First-principles data

At the r2SCAN meta-GGA level, Se on Si's site in amorphous Si3N4 (mean over sites, Fermi level at the valence band's top, against trigonal Se and Si) (remark: the same calculation in HSE06 failed its lab check in oxides; a learned potential made the glass) shows an E_f (q = +1) of 5.67 eV, an E_f (q = 0) of 5.63 eV and an E_f (q = -1) of 7.13 eV.